DD-RSH-CAM predicts that Bi substituting for Si (Bi_Si) (site 2 of 7) in 21R-silicon carbide in R3m (14.3% Bi) (remark: doubtful) has a computed largest eigenvalue gap in the neighborhood of the Fermi level of 0.583 eV. Experimentally, undoped SiC (21R, R3m) has a band gap of 2.86 eV (4.2 K, indirect, exciton gap (exciton binding energy not added)).
TASK predicts that CaSn2S4 in Ama2 has a computed largest eigenvalue gap in the neighborhood of the Fermi level of 2.414 eV and a computed electronic gap between occupied and empty levels of 2.414 eV.
HSE06+D3(BJ) gives Pb substituting for Ga (Pb_Ga) in In₅GaSe₃S₃ in P3m1 (1 in 4) (remark: doubtful) a computed largest eigenvalue gap in the neighborhood of the Fermi level of 0.375 eV, a M_tot per cell of 0.500 μB and a maximum local spin moment of 0.079 μB.
HSE06 gives Al₆PAs₅ in C222 a computed largest eigenvalue gap in the neighborhood of the Fermi level of 2.030 eV and a computed electronic gap between occupied and empty levels of 2.030 eV.